When SnNbSe4 in P2/m is calculated with optB86b-vdW, the unit-cell volume is 429.3 Å³, the number of atoms in the cell is 18 and the volume per atom is 23.85 Å³.

When B1 N5 Sc2 Y2 in I4/mmm is calculated with PET-MAD-S 1.6 (machine-learned potential), the unit-cell volume is 248.4 Å³ and the number of atoms in the cell is 20.